First-principles data

crystal; symmetry; functional; result
Zn2InTaN4; Pmn21; DFT (r2SCAN); "root-mean-square displacement of tantalum atoms along a at 298 K 0.055 Å; b-axis RMS displacement of Ta at 298 K 0.058 Å; 298 K rms displacement ⟨u_c²⟩^(1/2) of tantalum atoms 0.063 Å; root-mean-square displacement of nitrogen atoms along a at 298 K 0.074 Å; b-axis RMS displacement of N at 298 K 0.074 Å; 298 K rms displacement ⟨u_c²⟩^(1/2) of nitrogen atoms 0.076 Å"
Ba2Ag2TeSeF2; #99; DFT (r2SCAN); "298 K rms displacement ⟨u_c²⟩^(1/2) of selenium atoms 0.125 Å; rms displacement of Se perpendicular to c at 298 K 0.111 Å; 298 K rms displacement ⟨u_c²⟩^(1/2) of fluorine atoms 0.123 Å; rms displacement of F perpendicular to c at 298 K 0.115 Å"
CdBeO2; #122; DFT (r2SCAN); "298 K rms displacement ⟨u_c²⟩^(1/2) of cadmium atoms 0.108 Å; rms displacement of Cd perpendicular to c at 298 K 0.081 Å; 298 K rms displacement ⟨u_c²⟩^(1/2) of beryllium atoms 0.081 Å; rms displacement of Be perpendicular to c at 298 K 0.074 Å; 298 K rms displacement ⟨u_c²⟩^(1/2) of oxygen atoms 0.087 Å; rms displacement of O perpendicular to c at 298 K 0.074 Å"
Sr4SiP4; #137; r2SCAN+rVV10; "298 K rms displacement ⟨u_c²⟩^(1/2) of strontium atoms 0.101 Å; rms displacement of Sr perpendicular to c at 298 K 0.097 Å; 298 K rms displacement ⟨u_c²⟩^(1/2) of silicon atoms 0.080 Å; rms displacement of Si perpendicular to c at 298 K 0.084 Å; 298 K rms displacement ⟨u_c²⟩^(1/2) of phosphorus atoms 0.098 Å; rms displacement of P perpendicular to c at 298 K 0.092 Å"
La2Ni2O5; #15; r2SCAN+U; "root-mean-square displacement of lanthanum atoms along a at 298 K 0.077 Å; b-axis RMS displacement of La at 298 K 0.082 Å; 298 K rms displacement ⟨u_c²⟩^(1/2) of lanthanum atoms 0.081 Å; root-mean-square displacement of nickel atoms along a at 298 K 0.067 Å; b-axis RMS displacement of Ni at 298 K 0.072 Å; 298 K rms displacement ⟨u_c²⟩^(1/2) of nickel atoms 0.070 Å"
Cu2ZrTeSeS; C2/m; DFT (r2SCAN); "root-mean-square displacement of tellurium atoms along a at 298 K 0.091 Å; b-axis RMS displacement of Te at 298 K 0.091 Å; 298 K rms displacement ⟨u_c²⟩^(1/2) of tellurium atoms 0.092 Å; root-mean-square displacement of selenium atoms along a at 298 K 0.102 Å; b-axis RMS displacement of Se at 298 K 0.095 Å; 298 K rms displacement ⟨u_c²⟩^(1/2) of selenium atoms 0.107 Å"
MgNi3B2; #181; DFT (r2SCAN); "298 K rms displacement ⟨u_c²⟩^(1/2) of magnesium atoms 0.084 Å; rms displacement of Mg perpendicular to c at 298 K 0.083 Å; 298 K rms displacement ⟨u_c²⟩^(1/2) of nickel atoms 0.063 Å; rms displacement of Ni perpendicular to c at 298 K 0.064 Å; 298 K rms displacement ⟨u_c²⟩^(1/2) of boron atoms 0.067 Å; rms displacement of B perpendicular to c at 298 K 0.076 Å"
Sr2SiTe2Se2; #11; r2SCAN+rVV10; "root-mean-square displacement of tellurium atoms along a at 298 K 0.119 Å; b-axis RMS displacement of Te at 298 K 0.179 Å; 298 K rms displacement ⟨u_c²⟩^(1/2) of tellurium atoms 0.108 Å; root-mean-square displacement of selenium atoms along a at 298 K 0.120 Å; b-axis RMS displacement of Se at 298 K 0.101 Å; 298 K rms displacement ⟨u_c²⟩^(1/2) of selenium atoms 0.121 Å"
Ba2LaAlTe5; #36; r2SCAN+rVV10; "root-mean-square displacement of barium atoms along a at 298 K 0.105 Å; b-axis RMS displacement of Ba at 298 K 0.141 Å; 298 K rms displacement ⟨u_c²⟩^(1/2) of barium atoms 0.126 Å; root-mean-square displacement of lanthanum atoms along a at 298 K 0.099 Å; b-axis RMS displacement of La at 298 K 0.124 Å; 298 K rms displacement ⟨u_c²⟩^(1/2) of lanthanum atoms 0.118 Å"
Sr2CrO3Br; #129; r2SCAN+U+rVV10; "298 K rms displacement ⟨u_c²⟩^(1/2) of strontium atoms 0.083 Å; rms displacement of Sr perpendicular to c at 298 K 0.079 Å; 298 K rms displacement ⟨u_c²⟩^(1/2) of chromium atoms 0.077 Å; rms displacement of Cr perpendicular to c at 298 K 0.057 Å; 298 K rms displacement ⟨u_c²⟩^(1/2) of oxygen atoms 0.093 Å; rms displacement of O perpendicular to c at 298 K 0.086 Å"
AgMgCrF6; #163; r2SCAN+U; "298 K rms displacement ⟨u_c²⟩^(1/2) of fluorine atoms 0.142 Å; rms displacement of F perpendicular to c at 298 K 0.122 Å"
SrPtTeO6; P312; DFT (r2SCAN); "298 K rms displacement ⟨u_c²⟩^(1/2) of oxygen atoms 0.096 Å; rms displacement of O perpendicular to c at 298 K 0.083 Å"
Na2Ho2B2TeO10; P21/c; DFT (r2SCAN); "root-mean-square displacement of oxygen atoms along a at 298 K 0.085 Å; b-axis RMS displacement of O at 298 K 0.090 Å; 298 K rms displacement ⟨u_c²⟩^(1/2) of oxygen atoms 0.084 Å"
SrCuScSe2S; Cmcm; DFT (r2SCAN); "root-mean-square displacement of scandium atoms along a at 298 K 0.085 Å; b-axis RMS displacement of Sc at 298 K 0.093 Å; 298 K rms displacement ⟨u_c²⟩^(1/2) of scandium atoms 0.088 Å; root-mean-square displacement of selenium atoms along a at 298 K 0.087 Å; b-axis RMS displacement of Se at 298 K 0.086 Å; 298 K rms displacement ⟨u_c²⟩^(1/2) of selenium atoms 0.089 Å"
ordered AgInTe0.5Se1.5; #5; r2SCAN+rVV10; "root-mean-square displacement of tellurium atoms along a at 298 K 0.167 Å; b-axis RMS displacement of Te at 298 K 0.133 Å; 298 K rms displacement ⟨u_c²⟩^(1/2) of tellurium atoms 0.148 Å; root-mean-square displacement of selenium atoms along a at 298 K 0.146 Å; b-axis RMS displacement of Se at 298 K 0.143 Å; 298 K rms displacement ⟨u_c²⟩^(1/2) of selenium atoms 0.141 Å"
CaV2O4; #14; r2SCAN+U; "root-mean-square displacement of calcium atoms along a at 298 K 0.063 Å; b-axis RMS displacement of Ca at 298 K 0.073 Å; 298 K rms displacement ⟨u_c²⟩^(1/2) of calcium atoms 0.070 Å; root-mean-square displacement of vanadium atoms along a at 298 K 0.057 Å; b-axis RMS displacement of V at 298 K 0.055 Å; 298 K rms displacement ⟨u_c²⟩^(1/2) of vanadium atoms 0.058 Å"